First-principles data

Q: What does PBEsol give for D024 ZrPd₃?
A: The unit cell volume is 250.2 Å³ and the number of formula units Z is 4.